1. GaMg2BaSi in I4mm: r2SCAN conventional cell volume 248.0 Å³, number of atoms in the cell 10
2. Sn3Si2GeN8 in Cm: LDA conventional cell volume 298.6 Å³, number of formula units Z 2, volume per atom 10.66 Å³
3. CsRb2KAu2Bi2 in Pm: PBEsol conventional cell volume 306.1 Å³, number of formula units Z 1, volume per atom 38.27 Å³
4. Ca2TaNbO7 in Cm: PBEsol conventional cell volume 348.6 Å³, number of formula units Z 2